Computed values

- Ca2 N4 Sn1 Zr1 [P2/m]: vdW-DF-cx lowest q = 0 optical phonon frequency ν_opt (minus sign if imaginary) 92.94 cm⁻¹
- Al1 B4 N5 [I-4]: DFT-PBEsol CBM effective mass 0.41 m_e
- Au2 Ba1 Bi1 Sb1 [P2_1/m]: r2SCAN+rVV10 position of the reflectivity dip 520 nm, reflectance at the local minimum of the reflection spectrum 47 %
- Ba1 Ge2 Li2 Mg2 [R-3m], hole-type charge carriers: HSE06+SOC thermopower at 300 K for a doping level of 1e+18 cm⁻³ -54 μV K⁻¹, thermopower at 300 K for a doping level of 1e+19 cm⁻³ -39 μV K⁻¹, thermopower at 300 K for a doping level of 1e+20 cm⁻³ 75 μV K⁻¹, thermopower at 300 K for a doping level of 1e+21 cm⁻³ 20 μV K⁻¹
- cubic GaSb (110) covered by cubic Al (111): r2SCAN+rVV10 (remark: this method failed a lab check: work of separation) ideal work of separation 0.88 J/m^2
- Cu1 Dy3 S7 Si1 [P6_3], 600 K: DFT-r2SCAN κph 1.1 W m-1 K-1, isotopically pure lattice thermal conductivity 1.1 W m-1 K-1, κL at 100 nm grain size 0.92 W m-1 K-1, phonon thermal diffusivity Dph 0.56 mm²/s, CV/V 2.01 MJ/(m³ K), heat-capacity-weighted relative anharmonic linewidth (% of phonon frequency) 4.1
- Ruddlesden–Popper Sr3Ti2O7, tin-on-titanium substitution (Sn_Ti), on 1 of 8 sublattice sites: DFT-HSE06 (remark: doubtful: it includes the strain energy of another functional's geometry) energy of substitution 5.3 eV
- kesterite Ag2ZnSnTe4: r2SCAN+rVV10 compression modulus 47 GPa